r2SCAN gives RbLiCrO4 (P6_3, No. 173) a first-order pressure coefficient of the electronic gap of 9.5 meV/GPa, a calculated band gap volume deformation potential of -0.31 eV, a calculated direct-gap volume deformation potential a_V of -0.36 eV and a bulk modulus −V(∂P/∂V) of 32.2 GPa.